Simulation summary

At the r²SCAN level, Al2SiSe [I-42d] (at 300 kelvin) shows a frequency below which heat is carried in 100 nm grains (50%) of 85 cm-1 and a frequency below which heat is carried in 100 nm grains (90%) of 153 cm-1. At the r²SCAN level, zirconium pyroarsenate [C2/c] (at 300 kelvin) shows a frequency below which heat is carried in 100 nm grains (50%) of 73 cm-1 and a frequency below which heat is carried in 100 nm grains (90%) of 277 cm-1. According to r²SCAN+U, FeAs2O6 [C2/m] (at 300 K) has a frequency below which heat is carried in 100 nm grains (50%) of 124 cm-1 and a frequency below which heat is carried in 100 nm grains (90%) of 383 cm-1. At the r²SCAN+rVV10 level, Ga2Se2S [Imm2] (at 600 kelvin) shows a frequency below which heat is carried in 100 nm grains (50%) of 58 cm-1 and a frequency below which heat is carried in 100 nm grains (90%) of 106 cm-1. At the r²SCAN+U level, CaVO2 [R-3m] (at 300 kelvin) shows a frequency below which heat is carried in 100 nm grains (50%) of 171 cm-1 and a frequency below which heat is carried in 100 nm grains (90%) of 287 cm-1. At the r²SCAN level, Ag2MgSnS4 [I-4] (at 300 kelvin) shows a frequency below which heat is carried in 100 nm grains (50%) of 29 cm-1 and a frequency below which heat is carried in 100 nm grains (90%) of 104 cm-1. According to r²SCAN, Sr2Fe3O3S2 [Pbam] (at 300 kelvin) has a frequency below which heat is carried in 100 nm grains (50%) of 94 cm-1 and a frequency below which heat is carried in 100 nm grains (90%) of 277 cm-1. According to r²SCAN, thulium aluminum borate [R32] (at 600 kelvin) has a frequency below which heat is carried in 100 nm grains (50%) of 143 cm-1 and a frequency below which heat is carried in 100 nm grains (90%) of 415 cm-1.